Computed values

formula; theory; valence offset (film less substrate) [eV]; conduction offset (film less substrate) [eV]
InAs(110)/Ba₄Ta₂O₉(101̄0) junction; r2SCAN+rVV10 with HSE06 band edges; 1.72; -3.58